Calculated properties

Ac2FNTe (I-4m2)
functional: HSE
calculated direct band gap: 2.76 eV
bandgap calculated with spin–orbit coupling (SOC): 2.37 eV
calculated direct band gap with SOC: 2.41 eV

B1 lead monosulfide, H interstitial (H_i), in the growth that favours it most
functional: r2SCAN+rVV10 with HSE06 band edges
formation energy with the Fermi level at midgap: 1.57 eV

ClSTi (Pmmn)
functional: r2SCAN+rVV10
largest atomic magnetic moment: 0.52 μ_B
μ0M: 0.00 T
unsigned degree of spin polarisation at EF: 0.00 %
magnetic energy difference ΔE = E_other − EFM (lowest-energy other order): -13 meV per magnetic atom

BaP10 (Cmc2_1)
functional: r²SCAN
average QTAIM atomic volume of Ba: 28.8 Å³
average QTAIM atomic volume of P: 22.4 Å³

La2Pd2In3 (C2/m)
functional: r²SCAN
spectral extent of optical hyperbolicity: 0.00 eV
average interband ε₂ between 800 and 2500 nm: 43

AgCuScY (P4mm)
functional: r²SCAN
principal EFG component Vzz at the Y site: -3.59 ×10²¹ V/m²
asymmetry parameter η of the Y EFG tensor: 0.00
principal EFG component Vzz at the Sc site: 1.34 ×10²¹ V/m²
asymmetry parameter η of the Sc EFG tensor: 0.00
Sc quadrupolar coupling magnitude: 7.14 MHz
highest-frequency Sc NQR line: 1.53 MHz

Cmc2_1 BaZnF4(010)/Fd-3m Mg2GeO4(110)
functional: r2SCAN+rVV10
ideal work of separation (W_sep): 1.18 J/m²
shortest interatomic distance across the interface: 1.98 Å
interface dipole: 0.182 eV

Al2Au10Ca (Fmmm)
functional: r²SCAN
interband imaginary permittivity ε″ at 0.5 eV: 103
interband imaginary permittivity ε″ at 0.75 eV: 77
interband imaginary permittivity ε″ at 1 eV: 56
interband imaginary permittivity ε″ at 1.25 eV: 35
interband imaginary permittivity ε″ at 1.5 eV: 24
interband imaginary permittivity ε″ at 2 eV: 15

NaCaInBr6 (P-31c)
functional: r2SCAN+rVV10
effective mass of electrons in the (001) plane: 0.70 m_e
electron effective mass along the c axis: 0.75 m_e

Ba2PbS3 (P-3m1)
functional: r²SCAN
ΔHf: -1.85 eV atom⁻¹

oxygen (O) (R-3m), at 1.5 GPa
functional: r2SCAN+D3(BJ)
unit cell dimension a: 3.094 Å
cell parameter along the c axis: 10.53 Å
ρ: 1.827 g cm⁻³
avg. NN distance rNN: 1.223 Å
experimental value: O2 (solid) at ambient pressure: density = 1.36 g/cm³

KO12P3Pd2 (R-3)
functional: r²SCAN
electron band mass: 3.80 m_e